DFT results

With r2SCAN, we obtain for Ba2Au7Zn12 (P-6) a states at the Fermi level of 0.27 per eV per atom. With r2SCAN, we obtain for Sr4GaSn3 (Pmm2) a states at the Fermi level of 0.27 per eV per atom. With r2SCAN, we obtain for Au7Al3 (P63mc) a states at the Fermi level of 0.30 per eV per atom. With r2SCAN, we obtain for SrFeGe2 (P21/m) a states at the Fermi level of 0.38 per eV per atom. Calculations on Cu3GeSe2S2 (Fmm2) with r2SCAN yield a states at the Fermi level of 0.56 per eV per atom. Calculations on RbKIn2Pb2 (P4mm) with r2SCAN yield a states at the Fermi level of 0.21 per eV per atom. Calculations on Ni8FeS8 (Fm-3m) with r2SCAN yield a states at the Fermi level of 0.67 per eV per atom. With r²SCAN+rVV10, we obtain for ScZr2Te4 (C2/m) a states at the Fermi level of 0.46 per eV per atom. With r2SCAN, we obtain for BiScTaO6 (P42nm) a states at the Fermi level of 0.19 per eV per atom. With r2SCAN, we obtain for CoUSe3 (Pnma) a states at the Fermi level of 0.28 per eV per atom. Calculations on CrCo2ZnN (P4/mmm) with r2SCAN yield a states at the Fermi level of 0.46 per eV per atom. With r2SCAN, we obtain for Hf2AuSb3 (P-4m2) a states at the Fermi level of 0.47 per eV per atom. With r2SCAN, we obtain for CrNi2Pd (P4/mmm) a states at the Fermi level of 0.92 per eV per atom. With r2SCAN, we obtain for Ca2PdGa12 (P4/mmm) a states at the Fermi level of 0.25 per eV per atom. Calculations on Zr2Fe3Co (P63/mmc) with r2SCAN yield a states at the Fermi level of 0.69 per eV per atom. Calculations on NbCrGe (P-62m) with r2SCAN yield a states at the Fermi level of 0.76 per eV per atom. Calculations on Fe5Zn3 (Cmmm) with r2SCAN yield a states at the Fermi level of 0.49 per eV per atom. Calculations on Rh2Se (Cmcm) with r²SCAN+rVV10 yield a states at the Fermi level of 0.47 per eV per atom. Calculations on Au5Ga2Ge2 (C2/m) with r2SCAN yield a states at the Fermi level of 0.37 per eV per atom. With r2SCAN, we obtain for La3Pd4Ag2 (C2/m) a states at the Fermi level of 0.43 per eV per atom. Calculations on Ta4Cr3Mn (P4/mmm) with r2SCAN yield a states at the Fermi level of 0.66 per eV per atom. With r²SCAN+rVV10, we obtain for Sr10In2N3 (C2/m) a states at the Fermi level of 0.065 per eV per atom. With r2SCAN, we obtain for Mg2Ni21P6 (Fm-3m) a states at the Fermi level of 0.44 per eV per atom. With r2SCAN, we obtain for Cu3Ag (I4/mmm) a states at the Fermi level of 0.28 per eV per atom.